First-principles data

[rSCAN] TaIrGe (space group F-43m, no. 216): electron band mass = 0.28 m_0
[HSE06] Ba2Ca(BO3)2 (space group C2/m, no. 12): high-frequency dielectric constant = 3.10, refr. index = 1.76, Δn = 0.104, electronic zero-frequency reflectivity R(0) = 0.076, electronic dipole polarizability = 15.0 Å³ per formula unit
[r2SCAN] Ni5InTe (space group P4/mmm, no. 123): mean Ni Bader volume = 12.5 Å³, mean In Bader volume = 14.3 Å³, mean Te Bader volume = 21.1 Å³
[r2SCAN+rVV10] AuV2Te6 (space group C2/m, no. 12): 5d orbital population per Au atom (occupied states) = 9.6, occupied Au 5d band centre relative to E_F = -4.24 eV, 3d orbital population per V atom (occupied states) = 3.9, occupied V 3d band centre relative to E_F = -1.37 eV, 5s orbital population per Te atom (occupied states) = 1.9, occupied Te 5s band centre relative to E_F = -11.18 eV
[r2SCAN and r2SCAN+rVV10] antifluorite disodium telluride: static dielectric constant ε_0 = 6.7
[EAM (force field)] CoPt2Ni9 (space group P4/mmm, no. 123), under uniaxial strain of -0.8% in the [100] direction: energy difference ΔE with respect to the unstrained lattice = 0.262 meV per atom, uniaxial stress (tension positive) = -0.916 GPa
[r2SCAN] Ag3F4(10-11) slab (space group P63/m, no. 176), top layer AgF2, then Ag: E_vac − E_F = 6.36 eV
[r2SCAN+SOC] Mg3ZnO4 (space group R-3m, no. 166): SOC-induced valence-band spin splitting = 0.00 meV, k-linear spin-splitting coefficient of the valence band = 0.00 eV Å, SOC-induced conduction-band spin splitting = 0.00 meV, k-linear conduction-band spin-splitting coefficient = 0.00 eV Å
[r2SCAN+rVV10] amorphous 38.9In2O3-34.7SiO2-15.3SnO2-11.1ZnO (mol%) (remark: a learned potential made the glass): site-averaged In Born charge = 3.26 e, site-averaged O Born charge = -1.97 e, site-averaged Si Born charge = 3.27 e, site-averaged Sn Born charge = 3.87 e, site-averaged Zn Born charge = 2.10 e
[HSE06+SOC] ilmenite lithium metaniobate, p-type conduction: maximum power factor divided by relaxation time at 300 K = 33 ×10¹⁰ W/(m K² s), maximum power factor divided by relaxation time at 600 K = 45 ×10¹⁰ W/(m K² s), maximum power factor divided by relaxation time at 900 K = 44 ×10¹⁰ W/(m K² s)
[r2SCAN] Ag2ZnSiO4 (space group I-4, no. 82): energy offset between the first and second valence bands = 0.09 eV
[r2SCAN] La2Ni3CuGe4 (space group P-4m2, no. 115): unsigned quadrupole coupling constant (QCC) of Cu = 0.742 MHz, max. NQR freq. (Cu) = 0.371 MHz
[PBEsol] triclinic CaGe2O5: lowest zone-centre optic mode frequency (negative when imaginary) = 101.4 cm⁻¹
[r2SCAN+rVV10] Cmc21 SrBi2Ta2O9(100)/I-42d MgGeP2(001) junction: shortest interfacial contact distance = 1.87 Å
[r2SCAN+rVV10] C14H12CuN6NiO2 (space group C2/c): effective valence band density of states (300 K) = 3.9e+20 per cm³, energy separation to the next valence band of the same spin = 0.07 eV, E_VBM − E_VBM(opposite spin) = 0.00 eV
[PBEsol] B4PAs2Sb (space group R3m, no. 160), -0.5% (11-20) biaxial strain: lowest zone-centre optic mode frequency (negative when imaginary) = 89.54 cm⁻¹